Crystal, Space group, System, Functional, Remark, Result, lab value
Na2Lu3(TeO3)4I3, P2/c, -, r2SCAN shifted to the HSE06 gap, -, refractive index at long wavelengths 2.18; electronic permittivity 4.75; refractive index at 589 nm 2.28; birefringence at long wavelengths 0.021; birefringence at 589 nm 0.032; Abbe number 15, -
ScRh2Al, Fm-3m, "(111) surface, ending in half a plane of Sc over Rh", DFT (r2SCAN), -, work function 3.02 eV, -
Ba2PtGaN, P21/m, -, r2SCAN+rVV10, -, absorption of a small sphere in water (400 to 700 nm) 11 μm²/μm³; absorption of a small sphere in water (700 to 1350 nm) 9.6 μm²/μm³, -
C12H8O3, P-1, -, r2SCAN+rVV10, -, bulk over shear modulus 2.48; longitudinal sound speed 3.69 km/s; transverse sound speed 1.89 km/s; mean sound speed 2.12 km/s; Debye temperature 301 K; minimum lattice thermal conductivity 0.94 W/(m K), -
LaSc2Al3, P4/mmm, -, DFT (r2SCAN), -, shear modulus 39.3 GPa; Young's modulus 98.9 GPa; Poisson ratio 0.26; density 3.93 g/cm³; hydrostatic bulk modulus 67.9 GPa; universal anisotropy index 4.1, -
Co2PtPdSi2, P4mm, -, vdW-DF3-opt1, -, lowest optical phonon at the zone centre (negative if imaginary) 101.9 cm⁻¹, -
orthorhombic Sr2In2O5(100)/cubic AlAs(110) interface, -, -, r2SCAN+rVV10, -, shortest distance across 1.67 Å, -
KRhS2, R-3m, -, DFT (r2SCAN), -, energy of formation -0.95 eV/atom, -
Si, -, zinc–tin complex (Zn(Si)–Sn(Si)), hybrid DFT (HSE06), -, transition level above valence band (0/-1) 0.45 eV; transition level below conduction band (0/-1) 0.70 eV; transition level above valence band (-1/-2) 0.93 eV; transition level below conduction band (-1/-2) 0.22 eV, -
Pt2SnSe3, P-3m1, -, DFT (r2SCAN), -, states at the Fermi level 0.49 per eV per atom, -
MgZnTe2, I-42d, tellurium vacancy, r2SCAN+rVV10 with HSE06 band edges, further charges may be stable, zero phonon line (electron capture at charge +2) 1.42 eV; relaxation energy (electron capture at charge +2) 0.87 eV; mean phonon energy (electron capture at charge +2) 9 meV; lower bound on the Huang Rhys factor (electron capture at charge +2) 94.9; classical barrier to nonradiative capture (electron capture at charge +2) 0.08 eV; emission peak if radiative (electron capture at charge +2) 0.54 eV, -
a-Al0.53Mg0.47O1.137N0.086, -, -, r2SCAN+rVV10, a learned potential made the glass; this method failed its lab check; its conductivities tend to be low, Allen-Feldman thermal conductivity (600 K) 1.78 W/(m K), -
Li4GeO4, Cmcm, "neutral oxygen vacancy, site 8g at 0.2 0.54 0.25, O-rich", DFT (r2SCAN), -, defect formation energy 4.74 eV, -
Gd(SH)2Cl, P2_1/m, recoil-free γ-ray resonance absorption by gadolinium-155, r2SCAN+rVV10, -, isomer shift against a source in SmPd3 (Gd) 0.62 mm/s; quadrupole coupling (Gd) 1.75 mm/s; field gradient Vzz (Gd) 3.98 ×10²¹ V/m²; field gradient's asymmetry (Gd) 0.90, -
cubic KCaCl3, -, -, r2SCAN+rVV10, -, shear modulus 14.4 GPa; Young's modulus 37.1 GPa; Poisson ratio 0.28; density 2.05 g/cm³; hydrostatic bulk modulus 28.6 GPa; universal anisotropy index 2.0, "KCaCl3 (chlorocalcite (orthorhombic), Pnma): density = 2.16 g/cm³"
KTlCO3, C2/c, -, hybrid DFT (HSE06), -, theoretical least direct gap 4.66 eV; theoretical band gap with spin-orbit coupling 4.33 eV; theoretical least direct gap with spin-orbit coupling 4.47 eV, -
Ca4AgAuO6, C2/m, 1 + 1 superlattice, hybrid DFT (HSE06), -, theoretical band gap 0.00 eV, -
LiZn2AlO4, I-42m, -, DFT-PBEsol, -, theoretical widest gap near the Fermi level 2.447 eV; theoretical gap between filled and empty levels 2.447 eV, -
Sr2IrIn, Amm2, -, DFT (r2SCAN), -, wavelength (dip in reflectance) 410 nm; reflectance (dip in reflectance) 44 %, -
InBi, P63mc, -, r2SCAN+rVV10, -, reflectance (450 nm) 55 %; reflectance (550 nm) 49 %; reflectance (633 nm) 49 %; reflectance (650 nm) 48 %, -
Y3C2Bi, P6_3/mmc, -, DFT (r2SCAN), -, "band centre from the Fermi level (filled shells, Bi 6p) -2.23 eV", -
Mn4Co3Rh, I4/mmm, -, DFT (r2SCAN), -, mean Bader basin volume (Mn) 10.5 Å³; mean Bader basin volume (Co) 12.6 Å³; mean Bader basin volume (Rh) 16.9 Å³, -
LaPtAs, P6_3/mmc, -, DFT (r2SCAN), -, plasma frequency 1.55 eV; rms Fermi velocity 3.22 ×10⁵ m/s; resistivity times mean free path 75.1 ×10⁻¹⁶ Ω m²; lowest plasma frequency 1.22 eV; highest plasma frequency 1.70 eV; resistivity times mean free path along best axis 69.1 ×10⁻¹⁶ Ω m², -
Ti15C8, Cm, -, DFT (r2SCAN), the magnetic order is undecided, net moment 0.00 μB/atom, -